Computed values

1. La2RhIrGe2 [Pmc21]: DFT (r2SCAN) 11 component of the elastic stiffness tensor in Voigt notation 173 GPa, 12 component of the elastic stiffness tensor in Voigt notation 98.1 GPa, 13 component of the elastic stiffness tensor in Voigt notation 77.9 GPa, 22 component of the elastic stiffness tensor in Voigt notation 130 GPa, 23 component of the elastic stiffness tensor in Voigt notation 84.5 GPa, 33 component of the elastic stiffness tensor in Voigt notation 146 GPa
2. GdNiSi2 [Cmcm]: DFT (r2SCAN) 11 component of the elastic stiffness tensor in Voigt notation 195 GPa, 12 component of the elastic stiffness tensor in Voigt notation 91.0 GPa, 13 component of the elastic stiffness tensor in Voigt notation 66.1 GPa, 22 component of the elastic stiffness tensor in Voigt notation 210 GPa, 23 component of the elastic stiffness tensor in Voigt notation 103 GPa, 33 component of the elastic stiffness tensor in Voigt notation 231 GPa
3. SrCuSn$_{2}$ intermetallic [Cmcm, #63]: DFT (r2SCAN) 11 component of the elastic stiffness tensor in Voigt notation 68.5 GPa, 12 component of the elastic stiffness tensor in Voigt notation 33.3 GPa, 13 component of the elastic stiffness tensor in Voigt notation 38.2 GPa, 22 component of the elastic stiffness tensor in Voigt notation 106 GPa, 23 component of the elastic stiffness tensor in Voigt notation 47.3 GPa, 33 component of the elastic stiffness tensor in Voigt notation 92.3 GPa
4. Ca$_{4}$MnO$_{5}$ (calcium manganese oxide) [I4/m, #87]: r²SCAN+U 11 component of the elastic stiffness tensor in Voigt notation 230 GPa, 12 component of the elastic stiffness tensor in Voigt notation 76.3 GPa, 13 component of the elastic stiffness tensor in Voigt notation 66.7 GPa, 33 component of the elastic stiffness tensor in Voigt notation 230 GPa, 44 component of the elastic stiffness tensor in Voigt notation 78.1 GPa, 66 component of the elastic stiffness tensor in Voigt notation 77.3 GPa
5. stannous chlorophosphate [Ama2, #40]: DFT (r2SCAN) 44 component of the elastic stiffness tensor in Voigt notation 20.3 GPa, 55 component of the elastic stiffness tensor in Voigt notation 22.7 GPa, 66 component of the elastic stiffness tensor in Voigt notation 15.1 GPa
6. Ca$_{2}$CoNi$_{3}$Ge$_{4}$ (calcium cobalt nickel germanide) [P-4m2, #115]: DFT (r2SCAN) 11 component of the elastic stiffness tensor in Voigt notation 174 GPa, 12 component of the elastic stiffness tensor in Voigt notation 44.3 GPa, 13 component of the elastic stiffness tensor in Voigt notation 85.9 GPa, 33 component of the elastic stiffness tensor in Voigt notation 159 GPa, 44 component of the elastic stiffness tensor in Voigt notation 57.1 GPa, 66 component of the elastic stiffness tensor in Voigt notation 41.7 GPa
7. BaSr2F8 [Immm]: DFT (r2SCAN) 11 component of the elastic stiffness tensor in Voigt notation 108 GPa, 12 component of the elastic stiffness tensor in Voigt notation 54.0 GPa, 13 component of the elastic stiffness tensor in Voigt notation 27.6 GPa, 22 component of the elastic stiffness tensor in Voigt notation 82.2 GPa, 23 component of the elastic stiffness tensor in Voigt notation 52.8 GPa, 33 component of the elastic stiffness tensor in Voigt notation 119 GPa
8. Mg$_{13}$Al$_{14}$ intermetallic [Im-3m, #229]: DFT (r2SCAN) 11 component of the elastic stiffness tensor in Voigt notation 55.0 GPa, 12 component of the elastic stiffness tensor in Voigt notation 55.1 GPa, 44 component of the elastic stiffness tensor in Voigt notation 48.0 GPa
9. ScIr$_{2}$PdB (scandium iridium palladium boride) [P4/mmm, #123]: DFT (r2SCAN) 11 component of the elastic stiffness tensor in Voigt notation 432 GPa, 12 component of the elastic stiffness tensor in Voigt notation 161 GPa, 13 component of the elastic stiffness tensor in Voigt notation 115 GPa, 33 component of the elastic stiffness tensor in Voigt notation 382 GPa, 44 component of the elastic stiffness tensor in Voigt notation 49.7 GPa, 66 component of the elastic stiffness tensor in Voigt notation 114 GPa
10. Sr$_{6}$PN$_{2}$F$_{3}$ [C2/m, #12]: DFT (r2SCAN) 11 component of the elastic stiffness tensor in Voigt notation 112 GPa, 12 component of the elastic stiffness tensor in Voigt notation 24.2 GPa, 13 component of the elastic stiffness tensor in Voigt notation 26.1 GPa, 22 component of the elastic stiffness tensor in Voigt notation 77.7 GPa, 23 component of the elastic stiffness tensor in Voigt notation 14.5 GPa, 33 component of the elastic stiffness tensor in Voigt notation 65.5 GPa
11. MgMnAu4Al2 [R-3m]: DFT (r2SCAN) 11 component of the elastic stiffness tensor in Voigt notation 185 GPa, 12 component of the elastic stiffness tensor in Voigt notation 100 GPa, 13 component of the elastic stiffness tensor in Voigt notation 85.1 GPa, 33 component of the elastic stiffness tensor in Voigt notation 202 GPa, 44 component of the elastic stiffness tensor in Voigt notation 28.6 GPa, 14 component of the elastic stiffness tensor in Voigt notation -19.7 GPa
12. Y$_{3}$GaC$_{3}$ (yttrium gallium carbide) [Pmma, #51]: DFT (r2SCAN) 44 component of the elastic stiffness tensor in Voigt notation 51.5 GPa, 55 component of the elastic stiffness tensor in Voigt notation 52.8 GPa, 66 component of the elastic stiffness tensor in Voigt notation 48.1 GPa
13. Sr2Ir2InSn3 [Cm]: DFT (r2SCAN) 11 component of the elastic stiffness tensor in Voigt notation 85.7 GPa, 12 component of the elastic stiffness tensor in Voigt notation 40.7 GPa, 13 component of the elastic stiffness tensor in Voigt notation 34.6 GPa, 22 component of the elastic stiffness tensor in Voigt notation 140 GPa, 23 component of the elastic stiffness tensor in Voigt notation 74.7 GPa, 33 component of the elastic stiffness tensor in Voigt notation 114 GPa
14. CeIr2P2 [P4/nmm]: DFT (r2SCAN) 11 component of the elastic stiffness tensor in Voigt notation 288 GPa, 12 component of the elastic stiffness tensor in Voigt notation 133 GPa, 13 component of the elastic stiffness tensor in Voigt notation 133 GPa, 33 component of the elastic stiffness tensor in Voigt notation 332 GPa, 44 component of the elastic stiffness tensor in Voigt notation 97.6 GPa, 66 component of the elastic stiffness tensor in Voigt notation 106 GPa
15. V$_{2}$F$_{7}$ (vanadium fluoride) [C2/c, #15]: r²SCAN+U 44 component of the elastic stiffness tensor in Voigt notation 20.1 GPa, 55 component of the elastic stiffness tensor in Voigt notation 37.6 GPa, 66 component of the elastic stiffness tensor in Voigt notation 21.7 GPa, 15 component of the elastic stiffness tensor in Voigt notation -4.2 GPa, 25 component of the elastic stiffness tensor in Voigt notation 6.1 GPa, 35 component of the elastic stiffness tensor in Voigt notation 2.3 GPa
16. SrIn(BF$_{4}$)F$_{2}$ [P1, #1]: r²SCAN+rVV10 11 component of the elastic stiffness tensor in Voigt notation 42.9 GPa, 12 component of the elastic stiffness tensor in Voigt notation 11.4 GPa, 13 component of the elastic stiffness tensor in Voigt notation 11.7 GPa, 22 component of the elastic stiffness tensor in Voigt notation 38.0 GPa, 23 component of the elastic stiffness tensor in Voigt notation 12.0 GPa, 33 component of the elastic stiffness tensor in Voigt notation 18.1 GPa
17. Ca$_{2}$Ag$_{5}$Al$_{5}$ intermetallic [Pmmm, #47]: DFT (r2SCAN) 44 component of the elastic stiffness tensor in Voigt notation 42.7 GPa, 55 component of the elastic stiffness tensor in Voigt notation 47.2 GPa, 66 component of the elastic stiffness tensor in Voigt notation 47.9 GPa
18. Zr2MoGe2 [P4/mbm]: DFT (r2SCAN) 11 component of the elastic stiffness tensor in Voigt notation 252 GPa, 12 component of the elastic stiffness tensor in Voigt notation 156 GPa, 13 component of the elastic stiffness tensor in Voigt notation 99.4 GPa, 33 component of the elastic stiffness tensor in Voigt notation 251 GPa, 44 component of the elastic stiffness tensor in Voigt notation 122 GPa, 66 component of the elastic stiffness tensor in Voigt notation 101 GPa
19. ordered Zr$_{1.5}$Ti$_{0.5}$Sb [Immm, #71]: DFT (r2SCAN) 11 component of the elastic stiffness tensor in Voigt notation 150 GPa, 12 component of the elastic stiffness tensor in Voigt notation 94.8 GPa, 13 component of the elastic stiffness tensor in Voigt notation 77.5 GPa, 22 component of the elastic stiffness tensor in Voigt notation 154 GPa, 23 component of the elastic stiffness tensor in Voigt notation 95.2 GPa, 33 component of the elastic stiffness tensor in Voigt notation 213 GPa
20. BaIr(PO$_{4}$)$_{2}$ [C2/m, #12]: DFT (r2SCAN) 11 component of the elastic stiffness tensor in Voigt notation 100 GPa, 12 component of the elastic stiffness tensor in Voigt notation 53.5 GPa, 13 component of the elastic stiffness tensor in Voigt notation 31.9 GPa, 22 component of the elastic stiffness tensor in Voigt notation 201 GPa, 23 component of the elastic stiffness tensor in Voigt notation 84.2 GPa, 33 component of the elastic stiffness tensor in Voigt notation 120 GPa
21. Cu$_{2}$CdSiSe$_{4}$ [I-42m, #121]: DFT (r2SCAN) 11 component of the elastic stiffness tensor in Voigt notation 92.2 GPa, 12 component of the elastic stiffness tensor in Voigt notation 59.4 GPa, 13 component of the elastic stiffness tensor in Voigt notation 56.0 GPa, 33 component of the elastic stiffness tensor in Voigt notation 83.3 GPa, 44 component of the elastic stiffness tensor in Voigt notation 35.7 GPa, 66 component of the elastic stiffness tensor in Voigt notation 37.2 GPa
22. Na$_{2}$Fe(SO$_{4}$)F$_{3}$ [P2$_{1}$/m, #11]: r²SCAN+U 46 component of the elastic stiffness tensor in Voigt notation -6.2 GPa
23. Na3NpO4(OH)2 [Fdd2]: DFT (r2SCAN) 44 component of the elastic stiffness tensor in Voigt notation 10.5 GPa, 55 component of the elastic stiffness tensor in Voigt notation 16.5 GPa, 66 component of the elastic stiffness tensor in Voigt notation 12.4 GPa
24. YFeF6 [R-3]: r²SCAN+U 11 component of the elastic stiffness tensor in Voigt notation 33.3 GPa, 12 component of the elastic stiffness tensor in Voigt notation -22.2 GPa, 13 component of the elastic stiffness tensor in Voigt notation 9.8 GPa, 33 component of the elastic stiffness tensor in Voigt notation 55.8 GPa, 44 component of the elastic stiffness tensor in Voigt notation 32.1 GPa, 14 component of the elastic stiffness tensor in Voigt notation -16.7 GPa